Computed values

According to DFT (r2SCAN), vanadium replacing titanium (site 2 of 2) in Ti₂AlN (R3m, rhombohedral) (1 in 14) has a DOS within ~0.4 eV of EF of 0.421 states/eV per atom. According to DFT (PBEsol), Ti₅MnIr₆ (Immm, orthorhombic) has a DOS within ~0.4 eV of EF of 0.602 states/eV per atom, a spin polarization near the Fermi level of -5.66 % and a max. atomic spin moment ms of 2.103 Bohr magnetons.